Computed values

With MACE-MPA-0 (machine-learned potential), we obtain for Mo4SiGe (Pmc21) a unit cell volume of 177.2 Å³ and a number of formula units Z of 2.

Calculations on K2Ni3F8 (R-3m) with r²SCAN+U yield a unit cell volume (hexagonal axes) of 581.1 Å³, a number of formula units Z of 3 and a volume per atom of 14.90 Å³.

With GGA-PBEsol, we obtain for Sc4Si3GeO14 (R-3m) a unit cell volume (hexagonal axes, 66 atoms) of 617.6 Å³ and a volume per atom of 9.358 Å³.

Calculations on TaWIr6 (P-6m2) with LDA yield a unit cell volume (Z = 1) of 114.9 Å³.

Calculations on Cs2RbIn9 (I-4m2) with r²SCAN yield a unit cell volume (24 atoms) of 854.6 Å³.

With AM05, we obtain for In2Ga3Sb5 (R3m) a unit cell volume (hexagonal axes) of 936.9 Å³ and a number of formula units Z of 3.

Calculations on LaLuAl2O6 (P-3m1) with GGA-PBEsol yield a unit cell volume (Z = 1) of 123.6 Å³.

Calculations on 2H-CuInO2 with HSE06 yield a unit cell volume of 109.7 Å³ and a number of formula units Z of 2.